DFT results

| formula | space group | functional | remark | result |
|---|---|---|---|---|
| YAgAs | P63/mmc | mBEEF | doubtful: it relaxed to a cell whose proportions differ from the given one's by over 8% | cell volume 127.4 Å³; number of formula units Z 2; volume per atom 21.23 Å³ |
| intermetallic HfTiRh6In4 | Amm2, no. 38 | r2SCAN meta-GGA | - | unit cell volume (24 atoms) 392.2 Å³; volume per atom 16.34 Å³ |
| copper antimony ditelluride | Pnma, no. 62 | r2SCAN+rVV10 | - | unit cell volume (16 atoms) 457.3 Å³ |
| InGa2Al2Sb5 (indium gallium aluminum antimonide) | R3m, no. 160 | r2SCAN+rVV10 | - | unit cell volume (hexagonal axes, 30 atoms) 898.8 Å³; volume per atom 29.96 Å³ |
| HfZr2SnTe8 (hafnium zirconium tin telluride) | Cm, no. 8 | PBE+D3(BJ) | - | cell volume V 704.9 Å³; number of atoms in the cell 24 |
| H2As2ZrO6 | P-3, no. 147 | r2SCAN+D3(BJ) | - | cell volume (11 atoms) 142.9 Å³; volume per atom 12.99 Å³ |
| SnWSe5 | P1 | r2SCAN+rVV10 | - | conventional cell volume 1397 Å³; number of atoms in the cell 56 |
| spinel Li2MgTi3O8 | - | r2SCAN meta-GGA | - | unit-cell volume 588.6 Å³; number of formula units Z 4 |
| intermetallic Ta2Nb | I4/mmm, no. 139 | DFT (PBEsol) | - | unit cell volume 105.7 Å³; number of atoms in the cell 6; volume per atom 17.62 Å³ |
| ZrNb2O6F2 | Cm, no. 8 | r2SCAN+rVV10 | - | volume of the unit cell 283.1 Å³; number of atoms in the cell 22 |
| intermetallic VW | Pm-3m, no. 221 | DFT (PBEsol) | - | unit cell volume 28.32 Å³; number of atoms in the cell 2 |
| PbLa7Cu16O32 (lead lanthanum copper oxide) | P1, no. 1 | HSE06 hybrid DFT | - | volume of the unit cell (Z = 1) 663.6 Å³ |
| CeTi2Ga2Sb (cerium titanium gallium antimonide) | P4mm, no. 99 | DFT (PBE) | - | unit cell volume (Z = 1) 129.7 Å³ |
| ruthenium monoboride | Immm, no. 71 | r2SCAN meta-GGA | - | unit cell volume 82.02 Å³; number of atoms in the cell 8; volume per atom 10.25 Å³ |
| CeRu2Si2 (cerium ruthenium silicide) | I4/mmm, no. 139 | B3LYP | - | volume of the conventional unit cell 181.5 Å³; number of formula units Z 2 |
| RbFeSe2 (rubidium iron selenide) | P42/mmc, no. 131 | r2SCAN+rVV10 | - | cell volume V (Z = 2) 213.5 Å³ |
| Sr2Mg2SiGe | Pmc21, no. 26 | HSE06 hybrid DFT | - | unit cell volume 306.8 Å³; number of formula units Z 2 |
| Li3Ca9Nd3Mg34Zn9 | R3m, no. 160 | r2SCAN meta-GGA | - | volume of the unit cell (hexagonal axes) 4117 Å³; number of formula units Z 3 |
| intermetallic MgHfZrPd | P4mm, no. 99 | DFT (PBEsol) | - | cell volume V 77.76 Å³; number of atoms in the cell 4 |
| Bi24O33(AsO4)2 | P222, no. 16 | r2SCAN meta-GGA | - | volume of the conventional unit cell (Z = 1) 1089 Å³ |
| Ba2Cu3O5 (barium copper oxide) | Immm, no. 71 | MACE-MPA-0 (machine-learned potential) | - | unit cell volume 288.7 Å³; number of formula units Z 2 |
| Ta3W2Mo | Cmm2 | HSE06 hybrid DFT | - | unit cell volume (12 atoms) 200.7 Å³ |
| Cd3Zn5O8 (cadmium zinc oxide) | Pm, no. 6 | SevenNet-l3i5 (machine-learned potential) | - | volume of the unit cell 224.5 Å³; number of formula units Z 1 |
| Sc2InGaN4 (scandium indium gallium nitride) | Imm2, no. 44 | DFT (PBEsol) | - | volume of the conventional unit cell 441.5 Å³; number of formula units Z 4 |